Calculated properties

Au3 Sb4 Y3 (space group I4̄3d) was studied in PBEsol, on the structure from r2SCAN0, where its electronic permittivity in PBEsol equals 25.97.